Crystal, Space group, Case, Functional, Remark, Result
Pt on amorphous ZrO2, -, -, r²SCAN with HSE06 band edges, a learned potential made the glass; doubtful, hole Schottky barrier 2.82 eV
glassy Lu40O60, -, -, r²SCAN+rVV10, a learned potential made the glass, density ρ 9.27 g cm⁻³
CoAu3Ni3, Imm2, -, PBEsol+DMFT, -, largest lasting magnetic moment of any d shell in the paramagnetic regime 1.588 Bohr magnetons; maximum short-time (τ = 0) d-shell moment 1.849 Bohr magnetons
hexagonal Ca2AgZn2P3, "P63/mmc, No. 194", -, DFT-r2SCAN, -, calculated band gap 0.00 eV
AgZn2AlS4, I-42m, (101) surface, DFT-r2SCAN, may be polar, surface formation energy 0.79 J/m2
tetragonal BaZrN2, "P4/nmm, No. 129", "point defect v_N, Wyckoff position 2c at (0.25, 0.25, 0.68), growth conditions giving the defect its lowest formation energy", r²SCAN with HSE06 band edges, further charges may be stable, formation energy at the VBM for charge state +2 -2.01 eV; formation energy at the VBM for charge state +1 -0.83 eV; formation energy at the VBM for charge state 0 1.23 eV
hexagonal AuAlS2, "P63/mmc, No. 194", -, PET-OMat-S (machine-learned potential), -, bulk elastic modulus 76 GPa
Sc2Ni2Sn, P4/mbm, -, DFT-r2SCAN, -, rms displacement of Sc along c at 298 K 0.081 angstrom; root-mean-square displacement of scandium perpendicular to the c axis at 298 K 0.087 angstrom; rms displacement of Ni along c at 298 K 0.111 angstrom; root-mean-square displacement of nickel perpendicular to the c axis at 298 K 0.088 angstrom; rms displacement of Sn along c at 298 K 0.088 angstrom; root-mean-square displacement of tin perpendicular to the c axis at 298 K 0.077 angstrom
cubic GaP, -, -, DFT-r2SCAN, -, vibrational contribution to the free energy at 50 K 46 meV/atom; vibrational contribution to the free energy at 100 K 44 meV/atom; vibrational contribution to the free energy at 200 K 31 meV/atom; vibrational contribution to the free energy at 298 K 9 meV/atom; vibrational contribution to the free energy at 600 K -98 meV/atom; vibrational contribution to the free energy at 1000 K -299 meV/atom
rhombohedral CsRb2CeCl6, "R3, No. 146", -, MACE-MPA-0 (machine-learned potential), without LO-TO splitting, highest phonon wavenumber at q = 0 (without LO–TO splitting) 219 1/cm
hexagonal WB4(10-12) surface, "P63/mmc, No. 194", -, DFT-r2SCAN, -, surface formation energy 3.40 J/m2
monoclinic W2Ni8Pt, "C2/m, No. 12", -, DFT-r2SCAN, -, elastic constant C44 150 GPa; elastic constant C55 72.0 GPa; elastic constant C66 141 GPa; elastic constant C15 -27.5 GPa; elastic constant C25 -3.2 GPa; elastic constant C35 49.3 GPa
hexagonal Y3ZnIn3Ge2, "P-62m, No. 189", -, DFT-r2SCAN, -, plasma frequency 2.69 eV; root-mean-square Fermi velocity 4.21 ×10⁵ m/s; ρ0 × λ 30.8 ×10⁻¹⁶ Ω m²; smallest intraband plasma frequency 2.68 eV; largest intraband plasma frequency 2.69 eV; ρλ along the most favorable axis 30.6 ×10⁻¹⁶ Ω m²
orthorhombic C8H6CdCl2N4, "Cmcm, No. 63", -, r²SCAN+rVV10, -, out-of-plane distance between a layer's outermost nuclei 4.84 angstrom; centre-to-centre layer separation in the crystal 5.78 angstrom; nearest atom-pair distance across the interlayer gap 2.17 angstrom
cubic Sr2AuAs, "Fm-3m, No. 225", n-type conduction, r²SCAN + spin-orbit coupling, "The undoped crystal's own electrons and holes change the coefficient by 10 μV/K or more up to 10¹⁸ per cm³ at 600 K and up to 10¹⁹ at 900 K, and the second set's often at heavier doping and lower temperature too. Those values hang on the gap, and on giving electrons and holes the same relaxation time. r2SCAN usually makes a gap too narrow. HSE06 gives these bands a gap of 0.72 eV", peak thermoelectric power factor per relaxation time at 300 K 33 ×10¹⁰ W/(m K² s); peak thermoelectric power factor per relaxation time at 600 K 96 ×10¹⁰ W/(m K² s); peak thermoelectric power factor per relaxation time at 900 K 150 ×10¹⁰ W/(m K² s)
orthorhombic Fr3TlAs, "Cmcm, No. 63", -, r²SCAN+rVV10, -, bare Drude plasma energy 1.84 eV; unscreened plasma energy (minimum over polarisation directions) 1.27 eV; lowest bulk plasmon energy 4.52 eV; optical transparency window width ΔE above the plasmon 0.00 eV; solar absorptance of an opaque sample 70 %; luminous transmittance of a 10 nm thick film 55 %